DFT results

* rhombohedral RbAsTe<sub>2</sub> [R-3m]: r2SCAN D<sub>calc</sub> 5.08 g/cm³, signed distance to the hull of all other phases (positive above) 107 meV atom⁻¹, cohesive energy per atom 2.49 eV per atom
* cubic NaAlH<sub>4</sub> [P-43m]: PBE D<sub>calc</sub> 1.03 g/cm³, signed distance to the hull of all other phases (positive above) 49 meV atom⁻¹, cohesive energy per atom 2.35 eV per atom; vs experiment: NaAlH4 (I41/a): density = 1.27 g/cm³ (powder, over 98% pure)
* AgSi2P3 [Imm2]: r2SCAN D<sub>calc</sub> 3.67 g/cm³, signed distance to the hull of all other phases (positive above) -8 meV atom⁻¹, cohesive energy per atom 3.88 eV per atom, electronic DOS g(E<sub>F</sub>) 0.03 per eV per atom
* trigonal Sc<sub>3</sub>CoNi<sub>2</sub>Sb<sub>3</sub> [P3m1]: r2SCAN D<sub>calc</sub> 6.68 g/cm³, signed distance to the hull of all other phases (positive above) 42 meV atom⁻¹, cohesive energy per atom 4.61 eV per atom, electronic DOS g(E<sub>F</sub>) 0.54 per eV per atom
* tetragonal SrCo<sub>2</sub>P<sub>2</sub>N [I4/mmm]: r2SCAN D<sub>calc</sub> 5.83 g/cm³, signed distance to the hull of all other phases (positive above) 39 meV atom⁻¹, cohesive energy per atom 4.63 eV per atom, electronic DOS g(E<sub>F</sub>) 0.33 per eV per atom
* hexagonal Gd<sub>3</sub>TlB<sub>4</sub> [P-6m2]: r2SCAN D<sub>calc</sub> 9.25 g/cm³, cohesive energy per atom 5.33 eV per atom, electronic DOS g(E<sub>F</sub>) 0.31 per eV per atom
* tetragonal Pd<sub>2</sub>SeI<sub>2</sub> [I-4m2]: r2SCAN+rVV10 D<sub>calc</sub> 6.43 g/cm³, signed distance to the hull of all other phases (positive above) 71 meV atom⁻¹, cohesive energy per atom 3.14 eV per atom
* CeCuAs2 [P4/nmm]: r2SCAN D<sub>calc</sub> 7.38 g/cm³, signed distance to the hull of all other phases (positive above) -36 meV atom⁻¹, cohesive energy per atom 4.36 eV per atom, electronic DOS g(E<sub>F</sub>) 0.81 per eV per atom
* CaPd3Cu2As3 [Cmcm], no spin: r2SCAN+rVV10 D<sub>calc</sub> 7.70 g/cm³, cohesive energy per atom 4.12 eV per atom, electronic DOS g(E<sub>F</sub>) 0.351 per eV per atom
* orthorhombic FeS [Imm2]: r2SCAN+rVV10 D<sub>calc</sub> 4.98 g/cm³, cohesive energy per atom 4.46 eV per atom, electronic DOS g(E<sub>F</sub>) 0.23 per eV per atom; vs experiment: FeS (NiAs type, P63/mmc): cohesive energy = 4.14 eV per atom; FeS (hexagonal): density = 4.84 g/cm³
* 2H-LiNbSe<sub>2</sub>: r2SCAN+rVV10 D<sub>calc</sub> 5.93 g/cm³, signed distance to the hull of all other phases (positive above) 38 meV atom⁻¹, cohesive energy per atom 4.66 eV per atom
* cubic Li<sub>2</sub>HgAl [F-43m]: r2SCAN D<sub>calc</sub> 6.16 g/cm³, cohesive energy per atom 2.12 eV per atom, electronic DOS g(E<sub>F</sub>) 0.23 per eV per atom
* rhombohedral Cs<sub>2</sub>NaAl<sub>3</sub>F<sub>12</sub> [R-3m]: PBE D<sub>calc</sub> 3.61 g/cm³, signed distance to the hull of all other phases (positive above) -23 meV atom⁻¹, cohesive energy per atom 4.84 eV per atom
* monoclinic NaC<sub>2</sub>N<sub>3</sub> [C2]: r2SCAN D<sub>calc</sub> 2.14 g/cm³, signed distance to the hull of all other phases (positive above) 32 meV atom⁻¹, cohesive energy per atom 5.33 eV per atom
* VMo2S4 [C2/m]: PBE D<sub>calc</sub> 5.44 g/cm³, signed distance to the hull of all other phases (positive above) 61 meV atom⁻¹, cohesive energy per atom 5.11 eV per atom, electronic DOS g(E<sub>F</sub>) 0.42 per eV per atom
* hexagonal BaCdTl [P-62m]: r2SCAN D<sub>calc</sub> 7.62 g/cm³, signed distance to the hull of all other phases (positive above) 87 meV atom⁻¹, cohesive energy per atom 2.10 eV per atom, electronic DOS g(E<sub>F</sub>) 0.65 per eV per atom